Calculated properties

| formula | space group | system | method | remark | result |
|---|---|---|---|---|---|
| MgAl4 | I4/mmm | - | DFT-r2SCAN | - | volume 17.0 Å³/atom |
| tetragonal CaYAg2 | No. 123 | - | DFT-r2SCAN | - | resistivity times mean free path along worst axis 10.8 ×10⁻¹⁶ Ω m² |
| Sr2Pd3As5 | Ibam | - | DFT-r2SCAN | - | nearest neighbours (Pd–As) 2.54 Å; nearest neighbours (Sr–As) 3.09 Å |
| SrZnBiSb | I4/mmm | - | PET-OMat-S (machine-learned potential) | - | volume 29.2 Å³/atom |
| (011) orthorhombic TbAl4 surface | No. 74 | top layer half a layer of Al, then Tb | DFT-r2SCAN | - | surface energy 1.30 J/m2 |
| trigonal lithium hexafluorotitanate | No. 162 | - | DFT-PBEsol | - | static dielectric constant 10.5 |
| Sr2Bi2O2Se3 | C2/m | N on Se's site, site 2a at 0 0 0, in the growth that favours it most | r²SCAN with HSE06 band edges | - | formation energy with Fermi level in mid gap 2.87 eV |
| orthorhombic ordered Hf0.5Ti0.5Ge2 | No. 38 | -1.2% biaxial strain in the (001) plane | HISS+SOC | - | calculated band gap 0.00 eV |
| orthorhombic Na5CoO4 | No. 61 | - | r²SCAN+U | - | hole mass (along a) 3.8 m_e; hole mass (along b) 30 m_e |
| Pt(111) on Ca-ended CaSnO3(010) (orthorhombic perovskite structure) | - | - | r²SCAN+rVV10 | this method failed a lab check: a work of adhesion's change between two substrates | work of separation 1.20 J/m²; work of adhesion (at most twice the metal's surface energy) 1.20 J/m²; contact angle 115 degrees |
| NbAl6 | C2/m | - | DFT-r2SCAN | - | lattice constant a 9.550 Å; lattice constant b 2.842 Å; lattice constant c 8.557 Å; density 3.699 g/cm³; mean distance to the nearest neighbour 2.766 Å; β of the conventional cell 99.91 ° |
| tetragonal TiV3Cr8 | No. 115 | - | PET-OMat-S (machine-learned potential) | - | bulk modulus 204 GPa |